r2SCAN meta-GGA run on RbLi2AlF6 (#167) finished: calculated minimum vertical gap between the valence and conduction bands = 7.83 eV
HSE06 hybrid DFT run on Hg2ZnI2Br4 (#21) finished: calculated minimum vertical gap between the valence and conduction bands = 2.62 eV